Computed values

According to r2SCAN, CdK2RbH5 (space group No. 140) has a volume of the unit cell (36 atoms) of 699.5 Å³. According to PBE, rock-salt InN has a cell volume V (8 atoms) of 103.6 Å³ and a volume per atom of 12.95 Å³.